Simulation summary

1. NbB2 in P63/mmc: HISS volume of the conventional unit cell (Z = 4) 115.9 Å³
2. La2BeAl2O7 in P-421m: HSE06 cell volume 305.5 Å³, number of formula units Z 2, volume per atom 12.73 Å³
3. CaCuOI2 in P-3m1: r2SCAN+rVV10 cell volume 253.2 Å³, number of atoms in the cell 10
4. ScSiS3 in P-31m: HSE06+D3 conventional cell volume 218.4 Å³, number of atoms in the cell 10